{"compound": "tetragonal CuAgHgSnS4", "space_group": "I-4, no. 82", "system": "(001) plane strained biaxially by +0.75%", "method": "PET-MAD-S 1.6 (machine-learned potential)", "wavenumber of the lowest-lying optical phonon at the Brillouin zone centre (negative if imaginary) [cm-1]": 34.55}
{"compound": "tetragonal Mg2GaHg5Te8", "space_group": "I-42m, no. 121", "system": "two widely spaced dopants", "method": "HSE06 hybrid DFT", "remark": "doubtful: it includes the strain energy of another functional's geometry", "E_int of the pair (< 0 for attraction) [eV]": 0.396}
{"compound": "trigonal RbBiMnCl6", "space_group": "P-31c, no. 163", "method": "r2SCAN with spin–orbit coupling", "anisotropy constant K [MJ/m³]": 0.041, "magnetic anisotropy energy (MAE) [meV per magnetic atom]": 0.073, "magnetocrystalline anisotropy field μ₀H_A [T]": 0.50, "magnetic hardness parameter κ": 1.11, "theoretical maximum energy product [kJ/m³]": 8, "spin-only saturation magnetization μ₀M_s [T]": 0.21}
{"compound": "rhombohedral CaLaSeS", "space_group": "R3m, no. 160", "method": "r2SCAN+rVV10", "B_0 [GPa]": 68}
{"compound": "monoclinic Li2V6O13", "space_group": "C2/m, no. 12", "method": "HSE06 hybrid DFT", "calculated band gap [eV]": 0.0}
{"compound": "orthorhombic Ba2Ag3In4Ga", "space_group": "C222, no. 21", "system": "Pb dopant on an In site (Pb_In) (site 3 of 3), sublattice concentration 1/12", "method": "PET-OMAD-S (machine-learned potential)", "ΔE_sub [eV]": 0.1}
{"compound": "rhombohedral TlHoTe2", "space_group": "R-3m, no. 166", "method": "HSE06 hybrid DFT", "largest principal value of the lattice thermal conductivity tensor at room temperature (HSE06, phonon BTE) [W/(m K)]": 0.90}
{"compound": "tilasite (CaMg(AsO4)F)", "system": "Mo dopant on an As site (Mo_As)", "method": "r2SCAN with HSE06 band edges", "zero-phonon transition energy for hole capture by the q = 0 defect [eV]": 4.55, "relaxation energy for hole capture in charge state 0 [eV]": 1.63, "⟨ħω⟩ (h⁺ capture, initial q = 0) [meV]": 77, "S (Huang–Rhys, lower bound) for h⁺ capture at q = 0": 21.2, "free-to-bound emission peak (radiative hole capture, initial q = 0) [eV]": 2.92}
{"compound": "Sc7Ge2Te2", "space_group": "Imm2", "system": "(011) surface", "method": "r2SCAN meta-GGA", "surface energy γ [J m⁻²]": 0.9}
{"compound": "CrO3", "space_group": "Ama2", "system": "As on Cr's site", "method": "HSE06 hybrid DFT", "ε(+2/+1) − E_v [eV]": 1.12, "E_c − ε(+2/+1) [eV]": 2.29, "ε(+1/0) − E_v [eV]": 1.83, "E_c − ε(+1/0) [eV]": 1.58, "ε(0/-1) − E_v [eV]": 2.12, "E_c − ε(0/-1) [eV]": 1.29}
{"compound": "monoclinic SrSnV2O8", "space_group": "C2/c, no. 15", "system": "La dopant on a Sr site (La_Sr)", "method": "r2SCAN with HSE06 band edges", "remark": "further charges may be stable", "ε(+1/0) − E_v [eV]": 3.71, "E_c − ε(+1/0) [eV]": 1.15}
{"compound": "monoclinic SiSe2 (silicon diselenide)", "space_group": "P2_1/c, no. 14", "system": "Se vacancy defect (Vac_Se), 4e site (0.49, 0.19, 0.73)", "method": "DD-RSH-CAM", "ε(+2/0) − E_v [eV]": 0.62, "E_c − ε(+2/0) [eV]": 3.25, "ε(0/-1) − E_v [eV]": 3.26, "E_c − ε(0/-1) [eV]": 0.61, "ε(-1/-2) − E_v [eV]": 3.57, "E_c − ε(-1/-2) [eV]": 0.30}
{"compound": "tetragonal LaY5Ag4", "space_group": "P4/mmm, no. 123", "method": "r2SCAN meta-GGA", "volume-normalized absorption cross section of a small nanosphere in water (400–700 nm) [μm²/μm³]": 31, "volume-normalized absorption cross section of a small nanosphere in water (700–1350 nm) [μm²/μm³]": 6.4}
{"compound": "tetragonal ordered CdSn0.5Si0.5As2", "space_group": "I-4, no. 82", "method": "HSE06 with spin–orbit coupling", "intrinsic Seebeck coefficient at 600 K with DOS scattering [μV K⁻¹]": -730, "intrinsic Seebeck coefficient at 900 K with DOS scattering [μV K⁻¹]": -472}
{"compound": "tetragonal SrMg2AuSn", "space_group": "I4mm, no. 107", "method": "r2SCAN meta-GGA", "absorptive part of the interband relative permittivity at 3 eV": 8.4, "absorptive part of the interband relative permittivity at 5 eV": 5.3}
{"compound": "CoTiO3", "space_group": "R-3", "method": "PET-OMat-S (machine-learned potential)", "wavenumber of the lowest-lying optical phonon at the Brillouin zone centre (negative if imaginary) [cm-1]": 157.3}
{"compound": "BeP2", "space_group": "C2/c", "system": "holes", "method": "HSE06 with spin–orbit coupling", "peak τ-scaled power factor σS²/τ at room temperature under the constraint abs(S) ≥ 100 μV K⁻¹ [×10¹⁰ W/(m K² s)]": 9.4}
{"compound": "BaCoWO6", "space_group": "C2", "method": "r2SCAN+U", "conduction-band effective mass along b [m0]": 10, "electron effective mass m* along a direction tilted 3° from the reciprocal axis a* [m0]": 10}
{"compound": "orthorhombic Ni3InBi(001)", "space_group": "Pnma, no. 62", "system": "slab: large", "method": "RPBE", "energy of hydrogen adsorption with the revised Perdew–Burke–Ernzerhof (RPBE) functional [eV]": -0.61, "energy of chlorine adsorption with the revised Perdew–Burke–Ernzerhof (RPBE) functional [eV]": -1.01, "ΔE_H* − ΔE_Cl* (RPBE) [eV]": 0.40}
{"compound": "Na5H7Se4O18", "space_group": "P-1", "method": "r2SCAN meta-GGA", "calculated minimum direct energy gap [eV]": 4.40}
{"compound": "cubic Sr4BiTe3", "space_group": "Pm-3m, no. 221", "method": "r2SCAN meta-GGA", "D(E) averaged from about 0.4 eV below to about 0.4 eV above E_F [states/eV per atom]": 0.514}
{"compound": "Sb2TeSe2(0001)/Bi2O2Te(112)", "method": "r2SCAN+rVV10 with HSE06 band edges", "valence band step from Bi2O2Te to Sb2TeSe2 [eV]": -0.435, "conduction band step from Bi2O2Te to Sb2TeSe2 [eV]": -0.132}
{"compound": "orthorhombic ScRhO3", "space_group": "Cmcm, no. 63", "method": "HSE06 hybrid DFT", "calculated band gap [eV]": 3.3}
{"compound": "tetragonal K2Mg5Sn3", "space_group": "I4/mmm, no. 139", "method": "HSE06 hybrid DFT", "calculated band gap [eV]": 0.0}